First-principles data

With r²SCAN, we obtain for SrAg2AlSi (Imm2, no. 44) a formation energy of -0.3 eV per atom.

With HSE06, we obtain for Li3PdNp2S6 (C2/m, no. 12) a calculated least direct gap of 1.45 eV.

With r2SCAN+rVV10, we obtain for CsLiSiP2 (C2/m, no. 12) a formation energy of -0.6 eV per atom.

With r²SCAN, we obtain for TaW3 (Fm-3m) a formation energy of -0.1 eV per atom.

Calculations on BaTlO3 (Pm-3m, no. 221) with r²SCAN yield a formation energy of -1.5 eV per atom.

Calculations on the 189Os Mössbauer spectrum of Dy2OsB6 (Pbam) with r²SCAN yield an isomer shift against a source of ¹⁸⁹Ir (Os) of 0.06 mm/s.

Calculations on the Nd_Ca defect in minrecordite CaZn(CO3)2 with r2SCAN with HSE06 band edges (remark: 4f levels left out) yield a transition level above valence band (+1/-1) of 5.06 eV and a transition level below conduction band (+1/-1) of 1.12 eV.

With r²SCAN, we obtain for Na4BiIn3O8 (R-3m, no. 166) a calculated band gap with spin-orbit coupling of 1.77 eV.